Calculated properties

Task: estimate the DFT (r2SCAN) result for ZnNiCoV in P4mm, No. 99.
Answer: volume scaling exponent of the magnetic moment 0.45 and bulk modulus under hydrostatic loading 181 GPa